compound; space group; theory; refractive index at 589 nm (along a); refractive index at 589 nm (along b); refractive index at 589 nm (along c)
orthorhombic CsYCdF6; Imma, no. 74; r2SCAN shifted to the HSE06 gap; 1.44; 1.43; 1.44